weberite-type O7Sm3Ta (space group C222_1, No. 20), temperature: 300 K by DFT-r2SCAN → κL ∥ a (within one 100 nm grain) 1.7 W/m·K, κL ∥ b (within one 100 nm grain) 2.0 W/m·K, phonon thermal conductivity in the c direction inside one 100 nm grain 2.9 W/m·K
hexagonal CInNbTa(11-20) slab (space group P-6m2, No. 187), 4.7 Å slab by DFT-HSE06 (remark: doubtful: it includes the strain energy of another functional's geometry) → surface energy γ 2.34 J m⁻²
LaTe2S homobilayer by r2SCAN+rVV10 (remark: this method failed a lab check: work of separation) → separation energy per unit area 0.383 J m⁻²
cubic Cs4F3Sn (space group I-43m, No. 217) by DFT-HSE06 → computed band gap 2.59 eV
Cs2MgI2Br2 (space group I4/mmm) by r2SCAN+rVV10 → average Bader charge of Cs 0.85 e, average Bader charge of Mg 1.70 e, average Bader charge of I -0.83 e, average Bader charge of Br -0.86 e
monoclinic AgP3S6 (space group P2/c, No. 13), hole transport by r2SCAN + SOC → thermopower S with 1e+18 carriers/cm³ at 600 K 724 μV/K, thermopower S with 1e+19 carriers/cm³ at 600 K 526 μV/K, thermopower S with 1e+20 carriers/cm³ at 600 K 331 μV/K, thermopower S with 1e+21 carriers/cm³ at 600 K 150 μV/K
dolomite (C2CaMgO6), temperature: 300 K by DFT-r2SCAN → κL along a 7.7 W/m·K, b-axis lattice thermal conductivity 7.7 W/m·K, κL,c 6.3 W/m·K [measured: thermal conductivity = 4.7 W/(m K) (dolomite, single crystal, in the basal plane, 298 K), thermal conductivity = 4.3 W/(m K) (dolomite, single crystal, along c, 298 K)]
rhombohedral Ga2SSe (space group R3m, No. 160), phosphorus substituting for sulfur (P_S), substituted fraction x = 1/7 by rev-vdW-DF2 → substitution energy E_sub 1.59 eV
amorphous P0.8B0.2O1.67N0.42 on 4H-SiC by r2SCAN with hybrid band edges (remark: a learned potential made the glass; this method failed a lab check: barrier for electrons) → conduction-edge offset (barrier for electrons) 3.98 eV
monoclinic Ba3F3N (space group P2_1/m, No. 11), hole transport by r2SCAN + SOC (remark: The undoped crystal's own electrons and holes change the coefficient by 10 μV/K or more up to 10¹⁸ per cm³ at 900 K, and the second set's often at heavier doping and lower temperature too. Those values hang on the gap, and on giving electrons and holes the same relaxation time. r2SCAN usually makes a gap too narrow. HSE06 gives these bands a gap of 2.27 eV) → peak relaxation-time-normalized power factor at 300 K 10 ×10¹⁰ W/(m K² s), peak relaxation-time-normalized power factor at 600 K 17 ×10¹⁰ W/(m K² s), peak relaxation-time-normalized power factor at 900 K 19 ×10¹⁰ W/(m K² s)
AgHgF3 (space group R3c) by r2SCAN shifted to the HSE06 gap → long-wavelength limit of the optical refractive index n∞ 1.89, high-frequency dielectric constant 3.56, n(589 nm) 2.05, long-wavelength refractive-index anisotropy 0.014, 589 nm birefringence 0.084, photon energy at which the direct absorption coefficient reaches 1 μm⁻¹ 2.02 eV
monoclinic FeNi(1 0 0) slab (space group C2/m, No. 12), terminated by FeNi over FeNi by DFT-r2SCAN → isotropic part of the surface stress tensor (positive for tension) 2.2 N/m
tetragonal Au4Ca2CuGa3 (space group P-4m2, No. 115) by DFT-r2SCAN → Fermi-level density of states g(EF) in the presence of SOC 0.41 per eV per atom
κ-FeMo4Zr9 by DFT-r2SCAN → principal EFG component Vzz at the Fe site 5.50 ×10²¹ V/m², Fe-site field-gradient asymmetry parameter 0.00
rhombohedral BSc9 (space group R-3m, No. 166) by DFT-r2SCAN → volume 23.2 Å3/atom
monoclinic CuO12Pd7 (space group P2/m, No. 10) by DFT-r2SCAN → D_calc 7.41 g/cm³, energy above the lowest-energy combination of other phases 33 meV/atom, crystal binding energy relative to isolated atoms 3.84 eV per atom, Fermi-level density of states 0.19 per eV per atom